Calculated properties

r²SCAN gives rhombohedral Al7Au2La3 in R-3m, no. 166 an unscreened intraband plasma energy of 3.69 eV, a lowest bare plasma energy over all polarisations of 3.18 eV, an energy of the lowest-lying plasmon of 13.13 eV, a plasmonic quality factor −ε_1/ε_2 at 633 nm of 0.10, a solar absorptance α_s (opaque) of 37 % and a T_vis of a 10 nm film of 16 %.
HSE gives the O(1s) photoemission peak of orthorhombic Sc4O in Cmce, no. 64 a BE relative to E_F of 530.52 eV.
r²SCAN predicts that orthorhombic GaLaOS2 in Pbcm, no. 57 has a formation enthalpy of -2.15 eV per atom.
r2SCAN+rVV10 gives HAsTeO5 in P21/c a principal EFG component V_zz at the H site of 2.51 ×10²¹ V/m², an EFG asymmetry (H) of 0.12, an absolute value of eQV_zz/h at the hydrogen nucleus of 0.174 MHz, a highest-frequency H NQR line of 0.135 MHz, a principal EFG component V_zz at the As site of 7.22 ×10²¹ V/m² and an EFG asymmetry (As) of 0.38.
r2SCAN+rVV10 predicts that rhombohedral ThPm3Rb3Se8 in R-3m, no. 166 has an average volume per atom of 33.9 Å3/atom.
r²SCAN predicts that orthorhombic Ga2Pt4ZrMg in Amm2, no. 38 (+3% biaxial strain in the (001) plane) has an average volume per atom of 16.8 Å3/atom.
r²SCAN predicts that Na2Cu2NpSe4 in C2/m has a distance to the convex hull of 0.0 meV per atom, a cohesive energy E_c of 3.84 eV per atom, a density ρ of 5.96 g/cm³ and a formation enthalpy with spin-orbit coupling of -1.123 eV per atom.
r²SCAN gives FeSn2 in Fm-3m a Fermi-level density of states of 0.50 per eV per atom.
r2SCAN+rVV10 predicts that single-layer GaSe in contact with AuIn2 (111) has an ideal work of separation (unrelaxed) of 0.295 J m-2, a vertical separation d_z at the interface of 3.112 angstrom, a WF of the contact of 4.211 eV and a vacuum level shift on adding the 2D layer of -0.111 eV.
r2SCAN+U predicts that triclinic Pu3BiRb4O12 in P-1, no. 2 has a total spin magnetization with SOC of 2.82 μB per formula unit.
r2SCAN+rVV10 gives monoclinic Sn2Y6SbTe3 in C2/m, no. 12 an intensity reflection coefficient at 450 nm of 35 %, an intensity reflection coefficient at 550 nm of 36 %, an intensity reflection coefficient at 633 nm of 38 % and an intensity reflection coefficient at 650 nm of 38 %.
r²SCAN gives cubic AlFe7 in Pm-3, no. 200 a shear modulus G of 63 GPa and a Young's modulus of 165 GPa.